Compound & Space group & System & Theory & Remark & Result \\
\hline
AgTaS3 & Cmcm & S vacancy, site 8f at 0 0.33 0.57 & r2SCAN with HSE06 band edges & further charges may be stable & ε(2+/+) − E$_v$ 0.28 eV; E$_c$ − ε(2+/+) 0.11 eV; ε(+/0) − E$_v$ 0.36 eV; E$_c$ − ε(+/0) 0.03 eV \\
SrGa2As2 & P2/m & Te on As's site, site 2n at 0.26 0.5 0.53 & DD-RSH-CAM & - & ε(+/0) − E$_v$ 0.88 eV; E$_c$ − ε(+/0) 0.00 eV \\
Cs$_3$ZnH$_5$ & I4/mcm & substitutional Li on the Zn site & HSE06 & - & ε(+/−) − E$_v$ 1.46 eV; E$_c$ − ε(+/−) 2.25 eV \\
wurtzite BeO & - & substitutional F on the O site & HSE06 & some electrons of F_O(-3) may be the host's own & ε(−/3−) − E$_v$ 8.91 eV; E$_c$ − ε(−/3−) 0.67 eV \\
HgBeSe2 & Pna21 & Hg on Se's site & HSE06 & further charges may be stable & ε(2+/0) − E$_v$ 1.50 eV; E$_c$ − ε(2+/0) 0.42 eV \\
xenotime-type ScAsO$_4$ & - & Sc-on-As antisite & HSE06 & - & ε(3+/2+) − E$_v$ 1.61 eV; E$_c$ − ε(3+/2+) 4.39 eV; ε(2+/+) − E$_v$ 1.66 eV; E$_c$ − ε(2+/+) 4.34 eV \\
a-Hf$_{33.33}$O$_{66.67}$ & - & substitutional Se on the Hf site, mean of the individual site values & r2SCAN & the same calculation in HSE06 failed its lab check; a learned potential made the glass & ε(2+/+) − E$_v$ 1.23 eV; ε(+/0) − E$_v$ 0.29 eV; ε(0/−) − E$_v$ 2.76 eV; ε(2+/0) − E$_v$ 0.76 eV \\
Bi2Mo3O12 & P21/c & interstitial H & HSE06 & - & ε(+/0) − E$_v$ 2.87 eV; E$_c$ − ε(+/0) 0.82 eV \\
B-Ta$_2$O$_5$ & - & native Ta interstitial & r2SCAN with HSE06 band edges & further charges may be stable & ε(5+/3+) − E$_v$ 3.60 eV; E$_c$ − ε(5+/3+) 1.09 eV; ε(3+/+) − E$_v$ 3.77 eV; E$_c$ − ε(3+/+) 0.93 eV; ε(+/−) − E$_v$ 4.15 eV; E$_c$ − ε(+/−) 0.55 eV \\
BaCa$_2$ZnS$_4$ & Cmcm & S vacancy, on the 4a site, fractional coordinates 0, 0, 0 & HSE06 & further charges may be stable; The perfect crystal gains by a distortion that a defect or a carrier set off in another calculation, so it is probably unstable at 0 K, and these numbers are for the undistorted form & ε(2+/+) − E$_v$ 2.22 eV; E$_c$ − ε(2+/+) 0.82 eV \\
Cd$_3$Te$_2$Se & Cc & substitutional N on the Se site & HSE06 & - & ε(0/−) − E$_v$ 0.05 eV; E$_c$ − ε(0/−) 1.42 eV \\
AgCu$_2$PS$_4$ & I$\bar{4}$2m & interstitial H & HSE06 & - & ε(+/−) − E$_v$ 1.25 eV; E$_c$ − ε(+/−) 1.29 eV \\
tetragonal SrTiO$_3$ & - & complex formed by substitutional Mg on the Ti site and substitutional Sc on the Ti site & HSE06 & sensitive to the host's soft mode; the perfect host can distort, which the reference lacks; Mg_Ti–Sc_Ti(-1) has rearranged away from the named sites; the host may rearrange around Mg_Ti–Sc_Ti(-1) & ε(−/3−) − E$_v$ 0.78 eV \\
chalcopyrite ZnSnN$_2$ & I$\bar{4}$2d & Sn vacancy & r2SCAN with HSE06 band edges & further charges may be stable & ε(2+/+) − E$_v$ 1.13 eV; E$_c$ − ε(2+/+) 0.04 eV \\
c-Si & - & interstitial F & r2SCAN with HSE06 band edges & - & ε(+/−) − E$_v$ 0.88 eV; E$_c$ − ε(+/−) 0.27 eV \\
Pb$_2$B$_2$O$_5$ & P1 & Pb vacancy, on the 1a site, fractional coordinates 0.57, 0.95, 0.86 & HSE06 & further charges may be stable & ε(−/2−) − E$_v$ 1.03 eV; E$_c$ − ε(−/2−) 2.74 eV \\
Ag$_2$AlBSe$_4$ & I$\bar{4}$ & Ag vacancy, 2c site (0, 0.5, 0.25) & HSE06 & - & ε(0/−) − E$_v$ 0.12 eV; E$_c$ − ε(0/−) 2.24 eV \\
molybdite (MoO$_3$) & - & substitutional N on the O site, 4c site (0.23, 0.25, 0.03) & r2SCAN+rVV10 with HSE06 band edges & further charges may be stable & ε(3+/2+) − E$_v$ 1.49 eV; E$_c$ − ε(3+/2+) 1.78 eV; ε(2+/+) − E$_v$ 1.59 eV; E$_c$ − ε(2+/+) 1.69 eV; ε(+/−) − E$_v$ 2.06 eV; E$_c$ − ε(+/−) 1.21 eV \\
Li$_2$(OH)I & Pnma & native H interstitial & HSE06 & - & ε(+/−) − E$_v$ 3.38 eV; E$_c$ − ε(+/−) 2.07 eV \\
a-Si$_{36.36}$O$_{45.45}$N$_{18.18}$ & - & substitutional Cu on the Si site, mean of the individual site values & r2SCAN & the same calculation in HSE06 failed its lab check in oxides; a learned potential made the glass & ε(0/−) − E$_v$ 0.47 eV; ε(−/2−) − E$_v$ 2.02 eV \\
Cu$_2$CdSiSe$_3$S & Cm & substitutional vanadium on the Cu site & r2SCAN with HSE06 band edges & - & ε(2+/+) − E$_v$ 0.40 eV; E$_c$ − ε(2+/+) 1.27 eV; ε(+/0) − E$_v$ 1.64 eV; E$_c$ − ε(+/0) 0.04 eV \\
ordered Hf$_{0.5}$Zr$_{0.5}$O$_2$ & Cmmm & native O interstitial & HSE06 & - & ε(0/2−) − E$_v$ 2.28 eV; E$_c$ − ε(0/2−) 3.03 eV \\
MgCoBO$_4$ & Pnma & Co-on-Mg antisite & HSE06 & - & ε(+/0) − E$_v$ 1.31 eV; E$_c$ − ε(+/0) 3.09 eV; ε(0/−) − E$_v$ 4.23 eV; E$_c$ − ε(0/−) 0.18 eV \\
luzonite (Cu$_3$AsS$_4$) & - & Cu vacancy, on the 2a site, fractional coordinates 0, 0, 0 & r2SCAN with HSE06 band edges & - & ε(0/−) − E$_v$ 0.03 eV; E$_c$ − ε(0/−) 0.70 eV \\
InGaZnO4 & P2/m & Al on Zn's site next to a vacancy of Zn, an ordered alloy & r2SCAN & the host may rearrange around Al_Zn–v_Zn(+2); a lower state of Al_Zn–v_Zn(+2) may be missing & ε(2+/−) − E$_v$ -0.05 eV \\
TlCuThSe3 & Cmcm & Tl on Cu's site & HSE06 & further charges may be stable & ε(2+/0) − E$_v$ 0.83 eV; E$_c$ − ε(2+/0) 1.43 eV; ε(0/2−) − E$_v$ 1.94 eV; E$_c$ − ε(0/2−) 0.32 eV \\
P$_4$ON$_6$ & Pnnm & O vacancy & DD-RSH-CAM & further charges may be stable & ε(2+/0) − E$_v$ 2.33 eV; E$_c$ − ε(2+/0) 5.41 eV; ε(0/−) − E$_v$ 5.16 eV; E$_c$ − ε(0/−) 2.57 eV; ε(−/2−) − E$_v$ 5.53 eV; E$_c$ − ε(−/2−) 2.20 eV \\
Ag$_2$In$_2$TeSe$_3$ & C2 & Se vacancy, 2b site (0, 0.76, 0.5) & DD-RSH-CAM & further charges may be stable & ε(2+/0) − E$_v$ 0.41 eV; E$_c$ − ε(2+/0) 0.85 eV; ε(0/−) − E$_v$ 1.18 eV; E$_c$ − ε(0/−) 0.08 eV \\
Sn$_2$TeSe$_6$ & C2/m & substitutional F on the Se site, atomic position 4i: 0.17, 0, 0.09 & r2SCAN+rVV10 with HSE06 band edges & further charges may be stable & ε(+/0) − E$_v$ 0.58 eV; E$_c$ − ε(+/0) 0.01 eV \\
Mg$_2$SnGeN$_4$ & Pmn2$_1$ & substitutional O on the N site, on the 2a site, fractional coordinates 0, 0.67, 0.64 & HSE06 & - & ε(+/0) − E$_v$ 2.70 eV; E$_c$ − ε(+/0) 0.03 eV \\
a-Ti$_{33.33}$O$_{66.67}$ & - & native O interstitial, mean of the individual site values & HSE06 & this method failed its lab check; a learned potential made the glass & ε(0/2−) − E$_v$ 2.22 eV; E$_c$ − ε(0/2−) 2.03 eV \\
Na$_2$PdP$_2$O$_7$ & C2/c & interstitial H & DD-RSH-CAM & - & ε(+/0) − E$_v$ 4.01 eV; E$_c$ − ε(+/0) 2.99 eV; ε(0/−) − E$_v$ 5.48 eV; E$_c$ − ε(0/−) 1.52 eV \\